DFT results

When the 119Sn Mössbauer spectrum of SnMnCu₂Te₃S (space group No. 8) is calculated with r2SCAN+rVV10, the Sn IS vs. CaSnO₃ or SnO₂ is 2.03 mm/s, the Mössbauer quadrupole splitting of tin is -0.39 mm/s, the tin electric field gradient (Vzz) is 4.72 ×10²¹ V/m² and the quadrupole asymmetry parameter for tin is 0.23.